{"formula": "palladium phosphide sulfide (PdPS)", "sg": "No. 60", "xc": "HSE06 + SOC", "undoped conductivity over relaxation time (900 K) [×10¹⁸ per Ω m s]": 0.00034}
{"formula": "tricalcium divanadate (Ca3V2O8)", "sg": "No. 12", "case": "n-type carriers", "xc": "HSE06 + SOC", "Seebeck coefficient at 900 K (doping 1e+18 per cm³) [μV/K]": -791, "Seebeck coefficient at 900 K (doping 1e+19 per cm³) [μV/K]": -593, "Seebeck coefficient at 900 K (doping 1e+20 per cm³) [μV/K]": -395, "Seebeck coefficient at 900 K (doping 1e+21 per cm³) [μV/K]": -200}